Simulation summary

DFT (r2SCAN) predicts that Mg2InVN4 in Pmn2_1 (remark: signs depend on the cell's orientation) has an electronic part of the linear electro-optic coefficient r51 of -1.00 pm/V, an electronic part of the linear electro-optic coefficient r23 of -1.21 pm/V, an electronic part of the linear electro-optic coefficient r13 of -0.95 pm/V, an electronic part of the linear electro-optic coefficient r33 of 1.44 pm/V and an electronic part of the linear electro-optic coefficient r42 of -1.02 pm/V.

DFT (r2SCAN) gives SD-Li2PO2N (remark: signs depend on the cell's orientation) an electronic part of the linear electro-optic coefficient r23 of 0.34 pm/V, an electronic part of the linear electro-optic coefficient r42 of 0.31 pm/V, an electronic part of the linear electro-optic coefficient r13 of 0.19 pm/V and an electronic part of the linear electro-optic coefficient r51 of 0.17 pm/V.

DFT (r2SCAN) gives BaBi2Ga2O7 in C2 (remark: signs depend on the cell's orientation) an electronic part of the linear electro-optic coefficient r22 of 1.22 pm/V, an electronic part of the linear electro-optic coefficient r41 of 0.28 pm/V, an electronic part of the linear electro-optic coefficient r43 of 0.39 pm/V, an electronic part of the linear electro-optic coefficient r52 of 0.28 pm/V, an electronic part of the linear electro-optic coefficient r32 of 0.46 pm/V and an electronic part of the linear electro-optic coefficient r12 of -1.16 pm/V.

DFT (r2SCAN) gives KBrO3 in R3m (remark: signs depend on the cell's orientation) an electronic part of the linear electro-optic coefficient r33 of -2.05 pm/V, an electronic part of the linear electro-optic coefficient r51 of -1.21 pm/V, an electronic part of the linear electro-optic coefficient r13 of -1.03 pm/V and an electronic part of the linear electro-optic coefficient r22 of 0.42 pm/V.

DFT (r2SCAN) predicts that BaTa2N4 in Cc (remark: signs depend on the cell's orientation) has an electronic part of the linear electro-optic coefficient r11 of -1.96 pm/V, an electronic part of the linear electro-optic coefficient r23 of -1.06 pm/V, an electronic part of the linear electro-optic coefficient r42 of -1.09 pm/V, an electronic part of the linear electro-optic coefficient r31 of 0.94 pm/V, an electronic part of the linear electro-optic coefficient r53 of 0.97 pm/V and an electronic part of the linear electro-optic coefficient r33 of 0.77 pm/V.

DFT (r2SCAN) gives Au2O3 in Fdd2 (remark: signs depend on the cell's orientation) an electronic part of the linear electro-optic coefficient r33 of -1.60 pm/V, an electronic part of the linear electro-optic coefficient r23 of 0.49 pm/V, an electronic part of the linear electro-optic coefficient r42 of 0.75 pm/V, an electronic part of the linear electro-optic coefficient r51 of -0.04 pm/V and an electronic part of the linear electro-optic coefficient r13 of -0.02 pm/V.

DFT (r2SCAN) gives Ag2CuPO4 in P1 (remark: signs depend on the cell's orientation) an electronic part of the linear electro-optic coefficient r22 of -12.8 pm/V, an electronic part of the linear electro-optic coefficient r61 of -4.83 pm/V, an electronic part of the linear electro-optic coefficient r11 of 5.26 pm/V, an electronic part of the linear electro-optic coefficient r43 of -5.81 pm/V, an electronic part of the linear electro-optic coefficient r62 of 2.29 pm/V and an electronic part of the linear electro-optic coefficient r51 of 3.08 pm/V.